Computed values

r2SCAN gives Cu2STe in R3m a volume of the conventional unit cell (hexagonal axes) of 248.1 Å³, a number of atoms in the cell of 12 and a volume per atom of 20.68 Å³.
HSE06 gives TiAlC2 in P4/mmm a volume of the conventional unit cell (4 atoms) of 39.49 Å³.
r2SCAN gives D019 Ni3Sn a volume of the conventional unit cell (8 atoms) of 100.5 Å³.
r2SCAN predicts that Ba2Rh3Pb in P63/mmc has a volume of the conventional unit cell of 272.3 Å³, a number of atoms in the cell of 12 and a volume per atom of 22.69 Å³.
PET-OMat-S (machine-learned potential) predicts that Fe4NiIn2 in C2/m has a volume of the conventional unit cell (Z = 2) of 196.9 Å³.
SevenNet-l3i5 (machine-learned potential) predicts that Cu2Ge3O8 in C2/m (remark: not the ground state) has a volume of the conventional unit cell (26 atoms) of 280.1 Å³.
r2SCAN gives AuGeSiP3 in Cm a volume of the conventional unit cell of 238.0 Å³ and a number of formula units Z of 2.
MACE-MPA-0 (machine-learned potential) gives AuInFe4Se8 in F-43m a volume of the conventional unit cell of 1160 Å³ and a number of formula units Z of 4.
LDA gives RbAgTa2O6 in Fm-3m a volume of the conventional unit cell of 494.8 Å³ and a number of atoms in the cell of 40.
MACE-MPA-0 (machine-learned potential) gives IrCu6 in C2/m a volume of the conventional unit cell of 174.2 Å³ and a number of formula units Z of 2.
r2SCAN predicts that NaEuO2 in I41/amd has a volume of the conventional unit cell of 230.9 Å³, a number of formula units Z of 4 and a volume per atom of 14.43 Å³.
r2SCANh gives FePO4 (iron(III) phosphate) in I-4 a volume of the conventional unit cell (12 atoms) of 198.8 Å³.
r2SCAN predicts that Li2Mg3SnTe2 in P3m1 has a volume of the conventional unit cell of 218.2 Å³ and a number of atoms in the cell of 8.
r2SCAN gives Zn3BN3 in P63/m a volume of the conventional unit cell of 497.7 Å³ and a number of atoms in the cell of 42.
r2SCAN gives TaNb2N3 in P2/m a volume of the conventional unit cell of 128.6 Å³ and a number of atoms in the cell of 12.
MACE-MPA-0 (machine-learned potential) gives PbTi2HfO6 in P4/mmm (remark: doubtful: it relaxed to a cell whose proportions differ from the given one's by over 8%) a volume of the conventional unit cell of 118.4 Å³ and a number of formula units Z of 1.
HSE06+D3 gives ordered In0.25Ga0.75BSe2 in P3m1 a volume of the conventional unit cell of 331.8 Å³ and a number of atoms in the cell of 16.
r2SCAN+D4 gives As8Te3 in R-3m a volume of the conventional unit cell (hexagonal axes, 33 atoms) of 811.1 Å³ and a volume per atom of 24.58 Å³.
r2SCAN predicts that NaBa2Cu3O6 in Fmmm has a volume of the conventional unit cell (96 atoms) of 1379 Å³.
r2SCAN predicts that Ca2Pd3Al in R-3m has a volume of the conventional unit cell (hexagonal axes) of 339.3 Å³ and a number of atoms in the cell of 18.
PET-OMat-S (machine-learned potential) predicts that ZrTaNbN in P4/nmm has a volume of the conventional unit cell of 124.2 Å³ and a number of formula units Z of 2.
BLYP gives CsPbI2Br in Pnma a volume of the conventional unit cell (20 atoms) of 1020 Å³.
EAM (force field) predicts that Ti4Ni3 in P6/mmm has a volume of the conventional unit cell of 101.8 Å³ and a number of atoms in the cell of 7.
MACE-MPA-0 (machine-learned potential) gives Rb2TlNO4 in Imm2 a volume of the conventional unit cell (Z = 2) of 308.1 Å³.
LAK gives Pb3Sn3S4Se2 in P3m1 (remark: doubtful: it relaxed to a cell whose proportions differ from the given one's by over 8%) a volume of the conventional unit cell of 357.8 Å³, a number of formula units Z of 1 and a volume per atom of 29.82 Å³.
r2SCAN predicts that La2YMg9 in R-3m has a volume of the conventional unit cell (hexagonal axes) of 961.2 Å³ and a number of atoms in the cell of 36.
PBE predicts that CsCl-type FeCo has a volume of the conventional unit cell of 22.94 Å³ and a number of formula units Z of 1.
r2SCAN predicts that La3AsSe3 in R3c has a volume of the conventional unit cell (hexagonal axes, 42 atoms) of 1139 Å³ and a volume per atom of 27.12 Å³.
PBE+D3(BJ) predicts that HfCl4 (hafnium(IV) chloride) in P2/c has a volume of the conventional unit cell (10 atoms) of 272.8 Å³.
HISS predicts that Cd5ZnO6 in C2/m has a volume of the conventional unit cell (Z = 2) of 294.8 Å³.
PET-MAD-S 1.6 (machine-learned potential) predicts that Sn4Ge4SeSTe6 in P-1 has a volume of the conventional unit cell of 451.8 Å³ and a number of formula units Z of 1.
r2SCAN+rVV10 predicts that La5GaSe8 in I-4 has a volume of the conventional unit cell of 745.1 Å³, a number of atoms in the cell of 28 and a volume per atom of 26.61 Å³.